First-principles data

CuBe$_{2}$GaSe$_{4}$ (copper beryllium gallium selenide) (I$\bar{4}$); AFQMC on the volume (with the RPA's size correction); AFQMC equilibrium volume 19.10 Å³/atom; relative change in cell volume on going from DFT to auxiliary-field QMC -1.1 %; B$_{AFQMC}$ 80.8 GPa